DFT results

Task: estimate the DFT (r2SCAN) result for Al4Y2Sr6O15 [C2, #5].
Answer: cell volume V 775.4 Å³, number of formula units Z 2 and volume per atom 14.36 Å³

Q: What does DFT (r2SCAN) give for La4CaH14 [I4/m, #87]?
A: The unit cell volume (38 atoms) is 423.3 Å³.

Task: estimate the DFT (r2SCAN) result for hexagonal cadmium telluride.
Answer: unit-cell volume 141.5 Å³ and number of formula units Z 2

Task: estimate the DFT (r2SCAN) result for Sc2BrCl2 [C2/m, #12].
Answer: volume of the conventional unit cell (Z = 4) 488.4 Å³

Q: What does DFT-PBEsol give for LaGe2Al2 [I4/mmm, #139]?
A: The cell volume (Z = 2) is 199.9 Å³ and the volume per atom is 19.99 Å³.

Task: estimate the PBE+U result for Ni3Pb2F10 [C2/m, #12].
Answer: unit cell volume (60 atoms) 792.6 Å³

Q: What does PBE+U give for MnNi2V3O9 [Cmc21]?
A: The cell volume V (60 atoms) is 634.2 Å³.

Q: What does DFT (r2SCAN) give for Nb6PdSn [Cmmm]?
A: The cell volume (16 atoms) is 286.2 Å³.

Task: estimate the MACE-MPA-0+D3(BJ) (machine-learned potential) result for ThOI2 [R3m, #160].
Answer: cell volume V (hexagonal axes, Z = 3) 340.3 Å³

Task: estimate the r²SCAN+D4 result for tetraphosphorus tetrasulfide [Cmc21, #36].
Answer: unit cell volume (Z = 4) 828.5 Å³

Task: estimate the hybrid DFT (HSE06) result for niobium monocarbide [P-62m, #189].
Answer: cell volume V 71.82 Å³ and number of atoms in the cell 6

Q: What does MACE-MPA-0 (machine-learned potential) give for In2CdSiO6 [P-6m2, #187]?
A: The cell volume is 133.5 Å³, the number of formula units Z is 1 and the volume per atom is 13.35 Å³.

Task: estimate the EAM (force field) result for Co3PdPt2 [P3m1].
Answer: unit cell volume 79.10 Å³ and number of atoms in the cell 6

Task: estimate the PBE+D3(BJ) result for rutile tin dioxide [P42/mnm, #136].
Answer: unit cell volume (Z = 2) 74.28 Å³

Task: estimate the r²SCAN+rVV10 result for K4W2O6S2·3H2O [C2/c, #15].
Answer: volume of the conventional unit cell (92 atoms) 1466 Å³ and volume per atom 15.94 Å³

Task: estimate the DFT (r2SCAN) result for CrMo2NbO6 [R3, #146] (remark: doubtful).
Answer: volume of the unit cell (hexagonal axes) 323.0 Å³, number of formula units Z 3 and volume per atom 10.77 Å³

Task: estimate the PET-MAD-S 1.6+D3(BJ) (machine-learned potential) result for C7H3F2As [P21/m, #11] (remark: doubtful: it relaxed to a cell whose proportions differ from the given one's by over 8%).
Answer: cell volume 350.9 Å³ and number of atoms in the cell 26

Q: What does DFT (r2SCAN) give for ZrTlTe2 [P-3m1, #164]?
A: The unit cell volume is 124.2 Å³ and the number of atoms in the cell is 4.

Q: What does DFT (r2SCAN) give for Ir3ReB2 [I4/mmm, #139]?
A: The unit cell volume is 149.6 Å³ and the number of formula units Z is 2.

Q: What does BEEF-vdW give for potassium lead chloride [P21/c, #14]?
A: The unit cell volume (Z = 4) is 970.9 Å³.

Task: estimate the DFT (r2SCAN) result for Gd2Ba3P4S16 [Pbcn, #60].
Answer: volume of the conventional unit cell 2556 Å³ and number of atoms in the cell 100

Q: What does PBE+D3(BJ) give for antimony phosphate [P21/m, #11]?
A: The unit cell volume (12 atoms) is 162.5 Å³.

Q: What does HSE06+D3(BJ) give for tin disulfide [R-3m, #166]?
A: The unit-cell volume (hexagonal axes, 27 atoms) is 588.2 Å³ and the volume per atom is 21.78 Å³.

Task: estimate the DFT (LDA) result for PZO [P4mm, #99].
Answer: unit cell volume (Z = 1) 70.14 Å³

Q: What does DFT (r2SCAN) give for RuAg3NaO5 [C2/m, #12]?
A: The unit-cell volume (Z = 4) is 558.8 Å³.

Task: estimate the r²SCAN+U result for MnCaF4 [I4/mcm, #140].
Answer: unit cell volume 304.6 Å³ and number of atoms in the cell 24

Task: estimate the PBE+D3 result for empressite (AgTe).
Answer: volume of the conventional unit cell 790.7 Å³ and number of atoms in the cell 32

Q: What does PBE+U give for Cr3CuLuO8 [P3m1, #156]?
A: The unit cell volume is 150.9 Å³ and the number of atoms in the cell is 13.

Q: What does HSE06+D3 give for kesterite ZnCu2GeTe4?
A: The unit cell volume (16 atoms) is 417.1 Å³ and the volume per atom is 26.07 Å³.

Q: What does PBE+U give for Ni17Gd2Si9 [Fmmm, #69]?
A: The unit cell volume is 1390 Å³ and the number of atoms in the cell is 112.

Task: estimate the r²SCAN+D3 result for slaked lime [Pmn21, #31].
Answer: conventional cell volume 102.4 Å³, number of formula units Z 2 and volume per atom 10.24 Å³

Q: What does DFT-PBEsol give for VSiCSn [Pmm2]?
A: The unit-cell volume is 139.6 Å³, the number of formula units Z is 2 and the volume per atom is 17.46 Å³.